1. S4Sc2Sr (space group P2/m, no. 10): r2SCAN unit cell volume 168.6 Å³, number of formula units Z 1
2. Ca2HfSb4Zr (space group P2/m, no. 10): vdW-DF2 volume of the conventional unit cell (8 atoms) 243.0 Å³
3. BaNiO6Si2 (space group I4/mmm, no. 139): r2SCAN+U cell volume V 544.8 Å³, number of atoms in the cell 40, volume per atom 13.62 Å³
4. rhombohedral YOF (space group R-3m): PET-OMat-S (machine-learned potential) unit cell volume (hexagonal axes, 18 atoms) 240.7 Å³
5. C8H8OS2 (space group P-1, no. 2): r2SCAN+D3(BJ) cell volume (38 atoms) 388.1 Å³
6. BaCsNbO4 (space group Cmcm, no. 63): PBE unit cell volume (28 atoms) 612.6 Å³
7. AlB4Sc (space group P6/mmm, no. 191): r2SCAN unit cell volume 54.96 Å³, number of atoms in the cell 6
8. BrFNa2 (space group P4/mmm, no. 123): PET-MAD-S 1.6 (machine-learned potential) unit cell volume 82.18 Å³, number of formula units Z 1
9. InPd2Sb (space group Fm-3m, no. 225): r2SCAN cell volume V 295.5 Å³, number of formula units Z 4
10. Ni3ZnGa3Ge (space group R-3m): OFR2 cell volume V (hexagonal axes, 48 atoms) 666.2 Å³
11. Co3Li2O8V (space group R-3m, no. 166): PET-OMat-S (machine-learned potential) cell volume V (hexagonal axes, 42 atoms) 396.7 Å³
12. AsGa6Sb5 (space group Pmm2, no. 25): PET-MAD-S 1.6 (machine-learned potential) unit cell volume (Z = 1) 334.0 Å³, volume per atom 27.83 Å³
13. FeK2O4Tl (space group I-4, no. 82): MACE-MPA-0+D3(BJ) (machine-learned potential) (remark: not the ground state) cell volume (16 atoms) 282.2 Å³, volume per atom 17.64 Å³
14. Al2NbPtW4 (space group Pm, no. 6): r2SCAN cell volume V 125.3 Å³, number of formula units Z 1
15. CN3Nb2V2 (space group Pmm2, no. 25): PET-OMat-S (machine-learned potential) unit cell volume (Z = 1) 80.46 Å³
16. Au7Cu2In2 (space group C2/m, no. 12): PBEsol volume of the conventional unit cell (22 atoms) 397.5 Å³